First-principles data

Q: What does PET-OMat-S (machine-learned potential) give for PbSi4C (Imm2)?
A: The unit cell volume is 234.9 Å³, the number of formula units Z is 2 and the volume per atom is 19.57 Å³.

Q: What does DFT-PBEsol give for orthorhombic ErWO<sub>4</sub> (#65)?
A: The volume of the unit cell is 154.2 Å³, the number of atoms in the cell is 12 and the volume per atom is 12.85 Å³.

Q: What does DFT-r2SCAN give for post-aragonite CaCO<sub>3</sub> (#59)?
A: The unit cell volume (10 atoms) is 105.5 Å³.

Q: What does DFT-r2SCAN give for PbTa2O6 (P4/mmm)?
A: The unit cell volume (Z = 1) is 125.2 Å³ and the volume per atom is 13.91 Å³.